Calculated properties

With HSE06, we obtain for a disordered solid solution of (Y0.125Gd0.875)2O3 (Ia-3, #206) a calculated band gap of 5.2 eV.
With HSE06, we obtain for Th(AsO4)F (C2/m, #12) a calculated band gap of 6.5 eV.